Simulation summary

Compound; Symmetry; System; Theory; Remark; Result
GaAl3P3Sb; Pmm2; -; HSE06; doubtful; electron effective mass m* 0.29 m_0
Zr2Cu2In; Cmmm; -; r²SCAN; -; "mean net atomic charge of Zr from Bader analysis 1.36 e; mean net atomic charge of Cu from Bader analysis -0.99 e; mean net atomic charge of In from Bader analysis -0.75 e"
Mg4Te3Se; R3m; -; r²SCAN+rVV10; -; "hull distance 26 meV/atom; cohesive energy 3.30 eV/atom; crystal density 3.69 g/cm3; energy of formation including the spin-orbit interaction -1.107 eV/atom"
Gd/CdSe(0001) interface; -; -; r²SCAN; -; interfacial energy γ -3.01 J/m²
KAg2PS4; I-42m; -; r²SCAN + SOC; -; "intrinsic σ/τ along the a axis at 900 K 0.00019 ×10¹⁸ per Ω m s; ratio of c-axis electrical conductivity to relaxation time at 900 K without doping 0.00015 ×10¹⁸ per Ω m s"
C3H16N6O2S3; C2/c; -; r²SCAN+rVV10; -; "Vzz(O) -13.5 ×10²¹ V/m²; O quadrupolar asymmetry parameter ηQ 0.82; abs(CQ) for O 8.38 MHz; maximum oxygen nuclear quadrupole resonance (NQR) frequency 2.28 MHz"
Pnma Ni2Si(001)/F-43m YNiSb(110) interface; -; -; r²SCAN+rVV10; -; "minimum distance across the interface d_min 2.29 Å; dipole-induced potential shift at the interface 1.14 eV"
Si2C; P4_2/ncm; -; r²SCAN; -; total (electronic + ionic) dielectric constant ε0 for screening of a point charge 10.8
HfFeCoSn; F-43m; Mössbauer hyperfine parameters of 119Sn; r²SCAN; -; "Sn isomer shift δ (vs. CaSnO3 or SnO2) 1.18 mm/s; Mössbauer quadrupole splitting of tin 0.12 mm/s; Vzz(Sn) -1.47 ×10²¹ V/m²; Sn quadrupolar asymmetry parameter ηQ 0.00"
Sc3Co2Ru; P4/mmm; -; r²SCAN + SOC; -; "orbital contribution to the Co magnetic moment with spins oriented along the c axis 0.039 μB; orbital moment of Co for a-axis magnetisation 0.044 μB"
TiO(SeO3); P2_12_12_1; -; HSE06, on the structure from r²SCAN+rVV10, of the electrons alone, at long wavelengths; -; "Δn (HSE06) 0.079; n (HSE06) 2.064"
Dy2CoGe2; C2/m; -; r²SCAN; -; "first-neighbor distance r(Co–Ge) 2.37 Å; first-neighbor distance r(Dy–Ge) 2.89 Å"
Fe2Ga; Pnma; -; r²SCAN; -; atomic volume 12 Å^3/atom
La2MnCoSi6; Amm2; -2.25% biaxial strain in the (001) plane, other dimensions held; MGGAC; -; density of states within about 0.2 eV of the Fermi energy 0.405 states/eV per atom
Zn2Fe(PO4)2; P-1; -; r²SCAN+U; -; "valence band edge splitting ΔEv between spin channels 1.25 eV; energy of the other spin channel's band edge above the conduction band minimum 0.16 eV"
Hf2(CN2)N2; P-3m1; neutral vacancy on the Hf sublattice (V_Hf), Hf-rich; r²SCAN; -; E_form 10.3 eV
La2NiGaSe5; Cmc2_1; -; r²SCAN shifted to the HSE06 gap; -; "calculated absorption onset energy minus bandgap 0.07 eV; E_onset (direct absorption, α = 10/μm) 1.87 eV; absorption coefficient at 589 nm from direct transitions 12 per μm; η_max of an ideal 0.5 μm thick solar cell (direct transitions only) 26.5 %"
KIrO2 (10-12) surface; P6_3/mmc; -; r²SCAN; -; surface energy 1.1 J/m²
TaSbSe4; C2/m; -; r²SCAN+rVV10; -; "elastic stiffness constant C44 44.4 GPa; elastic stiffness constant C55 28.5 GPa; elastic stiffness constant C66 15.5 GPa; elastic stiffness constant C15 -12.3 GPa; elastic stiffness constant C25 -2.3 GPa; elastic stiffness constant C35 -30.0 GPa"
Ca4O3F2; C2/m; -; r²SCAN; -; atomic volume 15 Å^3/atom
Ru3CoPt2Ni2; Pmmm; -; PBEsol; -; "density of states within about 0.2 eV of the Fermi energy 1.447 states/eV per atom; spin polarization P close to the Fermi level -9.45 %; maximum local spin moment 1.313 μB"
GaAl2N3; Imm2; -; r²SCAN; -; atomic volume 11 Å^3/atom
AgCuGa2Se4; I-4; -; r²SCAN + SOC; The undoped crystal's own electrons and holes change the coefficient by 10 μV/K or more up to 10¹⁸ per cm³ at 600 K and up to 10¹⁹ at 900 K, and the second set's often at heavier doping and lower temperature too. Those values, of which some even have their sign reversed, hang on the gap, and on giving electrons and holes the same relaxation time. r2SCAN usually makes a gap too narrow. HSE06 gives these bands a gap of 1.28 eV; "Seebeck coefficient α at 300 K without doping -698 uV/K; Seebeck coefficient α at 600 K without doping -366 uV/K; Seebeck coefficient α at 900 K without doping -247 uV/K"
Ca5CrN5; Pbcm; -; r²SCAN; -; "hull distance 9 meV/atom; cohesive energy 4.53 eV/atom; crystal density 3.22 g/cm3"